We ran r2SCAN meta-GGA on KHCl$_{2}$ in C2/c and found that its Cl-site bond distance averaged over the first neighbor shell is 1.554 Å.